Computed values

## (11-20) trigonal HgSnSe surface in P3m1, 6.2 Å thin film
HSE06 results
calculated smallest direct gap: 1.784 eV

## monoclinic KAsH$_4$ in C2, in the unit cell of RbAsH$_4$
HSE06 results
calculated smallest direct gap: 3.238 eV